We ran DFT (r2SCAN) on monoclinic LaNiIr in C2/m and found that its reflectance at a wavelength of 450 nm is 55 %, its reflectance at a wavelength of 550 nm is 58 %, its reflectance at a wavelength of 633 nm is 58 % and its reflectance at a wavelength of 650 nm is 58 %.
When rhombohedral VS₂ in R-3m is calculated with r²SCAN+D3(BJ), the cell length a is 3.234 Å, the length of lattice vector c is 17.70 Å, the crystallographic density Dx is 3.576 g/cm³, the mean distance to the closest neighbouring atom is 2.351 Å, the minimum first-shell distance around V is 2.351 Å and the longest V bond length in the first coordination shell is 2.351 Å.
When Ni hopping between interstitial positions in wurtzite AlN (2+ charge state, unpaired electrons: 2) is calculated with DFT (r2SCAN), the 2D migration barrier in the (0 0 1) plane is 1.84 eV and the upper bound to the energy barrier for migration in three dimensions is 2.36 eV.
We ran DFT (r2SCAN) on orthorhombic CaMg₅Ni₂ in Immm and found that its volume-specific absorption cross-section σ_abs/V of a small sphere in H₂O (400–700 nm) is 16 μm²/μm³ and its volume-specific absorption cross-section σ_abs/V of a small sphere in H₂O (700–1350 nm) is 4.7 μm²/μm³.
When rhombohedral La₂PtAl₆Ge₄ in R-3m is calculated with DFT (r2SCAN), the ωp is 3.51 eV, the Fermi velocity vF (rms) is 6.64 ×10⁵ m/s, the interconnect figure of merit ρλ is 27.7 ×10⁻¹⁶ Ω m², the minimum plasma frequency is 1.96 eV, the highest plasma frequency ωp in any direction is 4.07 eV and the ρλ product along the best axis is 21.0 ×10⁻¹⁶ Ω m².
We ran hybrid DFT (HSE06) on orthorhombic ordered CoBr₁.₅Cl₀.₅ in Pmm2 and found that its calculated band gap is 3.6 eV.
We ran r²SCAN+rVV10 on Ba2MgGa2As4 in C2/m and found that its square root of the a-axis mean-square displacement of Ba at 298 K is 0.110 Å, its root-mean-square displacement of barium atoms along b at 298 K is 0.109 Å, its r.m.s. amplitude of thermal vibration of Ba along the c-axis at T = 298 K is 0.120 Å, its square root of the a-axis mean-square displacement of Mg at 298 K is 0.200 Å, its root-mean-square displacement of magnesium atoms along b at 298 K is 0.108 Å and its r.m.s. amplitude of thermal vibration of Mg along the c-axis at T = 298 K is 0.111 Å.
When non-crystalline 63.4SnO₂–24.2Ga₂O₃–12.4ZnO (mol%) is calculated with r²SCAN+rVV10 (remark: a learned potential made the glass), the constant-volume specific heat (harmonic approximation, 100 K) is 0.173 J/g·K, the constant-volume specific heat (harmonic approximation, 150 K) is 0.259 J/g·K, the constant-volume specific heat (harmonic approximation, 200 K) is 0.327 J/g·K, the constant-volume specific heat (harmonic approximation, 250 K) is 0.379 J/g·K, the constant-volume specific heat (harmonic approximation, 300 K) is 0.417 J/g·K and the constant-volume specific heat (harmonic approximation, 400 K) is 0.466 J/g·K.
When HoP (Fm-3m) is measured, the density is 7.304 g/cm³ (X-ray). We ran DFT (r2SCAN) on B1 HoP and found that its rigidity modulus is 67.9 GPa, its elastic modulus (E) is 164 GPa, its lateral contraction ratio ν is 0.21, its crystallographic density Dx is 7.28 g/cm³, its bulk modulus is 93.7 GPa and its universal elastic anisotropy (AU) is 0.42.
When tetragonal NdBi₂O₄Cl (001) in P4/mmm (terminated by half a layer of Cl over Bi, from the bulk band edges) is calculated with hybrid DFT (HSE06) (remark: 4f levels left out), the surface electron affinity (EA) is 5.2 eV.
When Si on the N site in triclinic C₁₇H₁₆N₂ in P-1 (site 2i at 0.17 0.87 0.19) is calculated with r²SCAN+rVV10 with HSE06 band edges, the no. of unpaired electrons for defect charge +1 is 0.00, the no. of unpaired electrons for defect charge 0 is 1 and the no. of unpaired electrons for defect charge -1 is 0.00.
When orthorhombic GdI₃·9H₂O in Pmmn is calculated with r²SCAN+rVV10, the Gd magnetic moment is 6.91 μ_B.
When Y2BiO2 in I4/mmm (+2.4% biaxial strain in the (100) plane) is calculated with rMS-RPBEl, the density of states N(E) averaged over approximately EF ± 0.2 eV is 0.120 states/eV per atom and the average in-plane stress (σxx + σyy)/2 (tensile > 0) is 2.397 GPa.
When CaCo2PtSi2 in Imma is calculated with DFT (r2SCAN), the Ca-3d N(EF) per eV per Ca atom is 0.11, the Co-3d N(EF) per eV per Co atom is 0.23, the Pt-5d N(EF) per eV per Pt atom is 0.079 and the Si-3p N(EF) per eV per Si atom is 0.064.
We ran DFT (r2SCAN) on hexagonal Ni₃Pd₃Ge₂Si in P-62m and found that its CIELAB lightness L* is 77, its colour parameter a* is 0.00, its b* (CIELAB color) is 1 and its CIELAB chroma is 1.
We ran r²SCAN+rVV10 on trigonal AsTeAt in P3m1 and found that its in-plane (ab) hole effective mass is 0.42 mₑ and its hole effective mass along the c axis is 0.83 mₑ.
When trigonal ordered ZnSe₀.₅Te₀.₅ in P3m1 is calculated with DFT (PBEsol), the electron effective mass is 0.09 mₑ.
When orthorhombic Ba₂Ga₆O₁₁ in Pnnm is calculated with PBE0 (remark: without LO-TO splitting), the highest-frequency Γ mode without LO–TO splitting is 814 cm⁻¹.
We ran DFT (r2SCAN) on tetragonal Ti₂Ga₅ in P4/mbm (remark: metallic, and in good metals electrons carry most of the heat) and found that its bulk/shear modulus ratio is 1.44, its longitudinal sound velocity is 5.58 km/s, its shear wave velocity is 3.35 km/s, its average sound speed v_avg is 3.70 km/s, its Debye temperature θD is 434 K and its minimum lattice thermal conductivity is 1.1 W/mK.
We ran DFT (r2SCAN) on orthorhombic Ca₄N₂Te in Cmcm and found that its incompressibility is 61 GPa.
We ran DFT (r2SCAN) on Ni2PtSn in P4/mmm (remark: metallic, and in good metals electrons carry most of the heat) and found that its bulk/shear modulus ratio is 2.36, its longitudinal sound velocity is 4.90 km/s, its shear wave velocity is 2.55 km/s, its average sound speed v_avg is 2.85 km/s, its Debye temperature θD is 354 K and its minimum lattice thermal conductivity is 0.96 W/mK.
When electrons in InVO4 in Cmcm is calculated with r²SCAN+SOC, the thermoelectric power at room temperature and a carrier density of 1e+18 cm⁻³ is -670 μV K⁻¹, the thermoelectric power at room temperature and a carrier density of 1e+19 cm⁻³ is -472 μV K⁻¹, the thermoelectric power at room temperature and a carrier density of 1e+20 cm⁻³ is -276 μV K⁻¹ and the thermoelectric power at room temperature and a carrier density of 1e+21 cm⁻³ is -105 μV K⁻¹.
When rhombohedral Li₄In₃RhO₈ in R-3m is calculated with DFT (r2SCAN), the energy above the convex hull is 26 meV/atom, the cohesive energy Ec is 4.40 eV/atom and the crystallographic density Dx is 5.97 g/cm³.
When Y13Mg2 in P-1 is calculated with DFT (r2SCAN), the average volume per atom is 32 Å³ per atom.